First-principles data

## CrTi$_2$ZrN$_4$ in R3m, no. 160
PBEsol results
unit cell volume (hexagonal axes, Z = 3): 232.2 Å³

## ThIrGa in P-62m
r2SCAN results
unit cell volume: 185.0 Å³
number of formula units Z: 3

## α-NaFeO2-type SrHfN2 in R-3m
PET-MAD-S 1.6 (machine-learned potential) results
unit cell volume (hexagonal axes, Z = 3): 169.8 Å³

## AgAlSiO4 in I-4
MACE-MPA-0 (machine-learned potential) results
unit cell volume: 600.4 Å³
number of atoms in the cell: 42